MPB, on r2SCAN+rVV10 with the gap of HSE06 gives VReN4H4 [Pmma, #51] a least pitch of two waveguides at 1550 nm of 1055 nm.